HSE06 run on 15R-SiC [R3m, #160], point defect Hᵢ finished: transition level ε(+/−) measured from the VBM = 1.79 eV, transition level ε(+/−) measured down from the CBM = 1.06 eV
HSE06 run on CdS [P6₃mc, #186], point defect Ag_Cd, 2b position, fractional coordinates 1/3, 2/3, 0.25 (remark: further charges may be stable) finished: transition level ε(0/−) measured from the VBM = 0.65 eV, transition level ε(0/−) measured down from the CBM = 1.54 eV